| Formula | Symmetry | Theory | Volume-normalised absorption cross-section of a small spherical particle in water over 400–700 nm [μm²/μm³] | Volume-normalised absorption cross-section of a small spherical particle in water over 700–1350 nm [μm²/μm³] |
|---|---|---|---|---|
| orthorhombic VMo4Rh5 | Pmmm, no. 47 | r2SCAN | 7.2 | 2.9 |
| tetragonal TiTa2Nb | P4/mmm, no. 123 | r2SCAN | 18 | 3.2 |
| rhombohedral Hg5Te4Se | R3m, no. 160 | r2SCAN+rVV10 | 13 | 2.7 |
| BaAlSn | P-6m2 | r2SCAN | 13 | 7.0 |